DFT results

crystal, theory, remark, result
Y in contact with a-Al2O3, r²SCAN with HSE06 band edges, a learned potential made the glass; doubtful, E_F − E_v at the interface 4.894 eV
"crystalline MoVN2 in contact with a-Al2O3, with 7 interfacial O atoms per nm²", r²SCAN with HSE06 band edges, a learned potential made the glass; doubtful, E_F − E_v at the interface 2.315 eV
"crystalline TiWN2 in contact with a-ZrO2, with 2 interfacial O atoms per nm²", r²SCAN with HSE06 band edges, a learned potential made the glass; doubtful, E_F − E_v at the interface 3.854 eV
AlTl on amorphous SiO2, r²SCAN with HSE06 band edges, a learned potential made the glass; doubtful, E_F − E_v at the interface 5.447 eV
HfNb in contact with a-ZrO2, r²SCAN with HSE06 band edges, a learned potential made the glass; doubtful, E_F − E_v at the interface 4.12 eV
crystalline Hf3TiN4 in contact with a-HfO2, r²SCAN with HSE06 band edges, a learned potential made the glass; doubtful, E_F − E_v at the interface 3.30 eV
crystalline IrOs on amorphous Al2O3 with 4.5 O/nm² between them, r²SCAN with HSE06 band edges, a learned potential made the glass; doubtful, E_F − E_v at the interface 2.879 eV
crystalline Nb on amorphous HfSiO4 with 7 O/nm² between them, r²SCAN with HSE06 band edges, a learned potential made the glass; doubtful, E_F − E_v at the interface 4.473 eV
BeSr in contact with a-ZrO2, r²SCAN with HSE06 band edges, a learned potential made the glass; doubtful, E_F − E_v at the interface 4.389 eV
Hf3Ti on amorphous Al2O3, r²SCAN with HSE06 band edges, a learned potential made the glass; doubtful, E_F − E_v at the interface 4.69 eV
crystalline Al3Cr in contact with a-HfO2, r²SCAN with HSE06 band edges, a learned potential made the glass; doubtful, E_F − E_v at the interface 4.209 eV
amorphous Be0.6La0.4O1.2 on 4H-SiC, r²SCAN with hybrid band edges, a learned potential made the glass, barrier height for holes going from 4H-SiC to Be0.6La0.4O1.2 1.985 eV